First-principles data

Compound, Symmetry, System, Theory, Remark, Result
SrLaGa4(10-12) surface, "P6/mmm, hexagonal", Ga termination above Ga and SrLa, r²SCAN, -, surface energy 0.92 J/m2
ScIn2N3, "Imm2, orthorhombic", -, PBEsol, -, electron effective mass 0.25 mₑ
interface between a-Si2Ta2O9 and GaAs, -, -, r2SCAN with hybrid band edges, a learned potential made the glass; this method failed its lab check, conduction band discontinuity (barrier for electrons) 1.597 eV; valence band discontinuity (barrier for holes) 3.928 eV
Ti2NbFe5B2, "P4/mbm, tetragonal", -, r²SCAN, -, mean Ti Bader volume 9.2 Å³; mean Nb Bader volume 12.9 Å³; mean Fe Bader volume 12.2 Å³; mean B Bader volume 8.3 Å³
MgMnTe2, P-4m2, at 300 K, r2SCAN+rVV10, -, phonon thermal conductivity along the a axis 10 W/m-K; b-direction phonon thermal conductivity k_ph 10 W/m-K; LTC along the c-axis 11 W/m-K
EuZn2P2, P-3m1, -, rVV10, -, formation energy from the elements -0.73 eV per atom
CH6ClN2NaO2, "Pmn21, orthorhombic", -, r2SCAN+rVV10, -, energy separation between the two highest valence bands 0.00 eV
alpha-Al2O3, -, complex of C incorporated on the Al sublattice and Zr incorporated on the Al sublattice, HSE06, C_Al–Zr_Al(-2) has rearranged away from the named sites; the host may rearrange around C_Al–Zr_Al(-2); C_Al–Zr_Al(-3) has rearranged away from the named sites; the host may rearrange around C_Al–Zr_Al(-3), E(2-/3-) - E_VBM 5.89 eV; E_CBM - E(2-/3-) 2.21 eV
Li3Sb, Fm-3m, +3.6% shear strain between [110] and [001], SevenNet-0 (machine-learned potential), -, lowest q = 0 optical phonon frequency ν_opt (minus sign if imaginary) 137.4 cm⁻¹
Ba7Pt2Au2In, "I4/mmm, tetragonal", -, r²SCAN, -, In-site μ_spin magnitude (incl. SOC) 0.50 Bohr magnetons
Ca5Ag6In, "Immm, orthorhombic", -, r²SCAN, -, hyperbolic window width 0.00 eV; mean interband ε″ (800–2500 nm) 42
La2Ni16Al, "R3m, rhombohedral", -, r²SCAN, -, Al 3p electron count per atom (filled states) 2.4; Al 3p-band center vs. E_F (occupied states) -4.51 eV
K2LiAlH6, "R-3m, rhombohedral", Dy incorporated on the Li sublattice, DD-RSH-CAM, 4f levels left out, E(2+/1+) - E_VBM 2.91 eV; E_CBM - E(2+/1+) 2.25 eV; E(1+/0) - E_VBM 3.77 eV; E_CBM - E(1+/0) 1.39 eV; E(0/1-) - E_VBM 4.99 eV; E_CBM - E(0/1-) 0.17 eV
Heusler Co2ZnGe(111) surface, -, half a plane of Zn termination above Co, r²SCAN, -, surface energy 1.90 J/m2
Ba2ZnBi2, "Cmc21, orthorhombic", -, r2SCAN+rVV10, -, Ba 5p electron count per atom (filled states) 6.0; VBM-referenced center of mass of the occupied Ba 5p partial DOS -13.81 eV; Zn 3d electron count per atom (filled states) 10; VBM-referenced center of mass of the occupied Zn 3d partial DOS -7.25 eV; Bi 6s electron count per atom (filled states) 1.8; VBM-referenced center of mass of the occupied Bi 6s partial DOS -10.26 eV
Cu3Au3Ga2, "R32, rhombohedral", -, r²SCAN, -, closest Cu–Au contact distance 2.47 Å; closest Cu–Ga contact distance 2.68 Å
cubic Fe (100)/cubic CrN (100) interface, -, -, r2SCAN+rVV10 with HSE06 band edges, this method failed a lab check: a barrier's change between two metals on one substrate, φ_Bn 0.341 eV; φ_Bp 1.28 eV
NaErS2, "R-3m, rhombohedral", holes, r2SCAN + spin-orbit coupling, -, 600 K Seebeck coefficient when doped to 1e+18 carriers per cubic centimeter 674 μV K⁻¹; 600 K Seebeck coefficient when doped to 1e+19 carriers per cubic centimeter 477 μV K⁻¹; 600 K Seebeck coefficient when doped to 1e+20 carriers per cubic centimeter 291 μV K⁻¹; 600 K Seebeck coefficient when doped to 1e+21 carriers per cubic centimeter 143 μV K⁻¹
Ti(SeO3)2, "P21/c, monoclinic", "N incorporated on the O sublattice, Wyckoff 4e, fractional coordinates (0.26, 0.16, 0.17), defect formation energy minimized over allowed chemical potentials", r2SCAN with HSE06 band edges, further charges may be stable, formation energy with the Fermi level at midgap 4.04 eV
MgAg2SiSSe3, "Cm, monoclinic", -, HSE06, -, formation energy from the elements -0.66 eV per atom
Ca3Ce2ZrP6, "C2/m, monoclinic", -, r2SCAN shifted to the HSE06 gap, -, calculated E_onset − E_g 0.67 eV; direct absorption onset at α = 10 μm⁻¹ 1.47 eV; direct contribution to the absorption coefficient at 589 nm 60 per μm; η_max of an ideal 0.5 μm thick solar cell (direct transitions only) 13.3 %
BaFeN2, "C2/c, monoclinic", -, HSE06, -, calculated E_g 0.61 eV
CoCuBi, "F-43m, cubic", -, WC, doubtful: the cell is unstable against strain in DFT, C11 64.78 GPa; C12 93.86 GPa; C44 -20.08 GPa
anti-Ruddlesden-Popper Ca4Sb2O, "I4/mmm, tetragonal", "Se incorporated on the Sb sublattice, in the growth regime where the defect forms most readily", r2SCAN+rVV10 with HSE06 band edges, -, "formation energy (charge +1, Fermi level at VBM) -0.75 eV; formation energy (charge 0, Fermi level at VBM) 0.78 eV"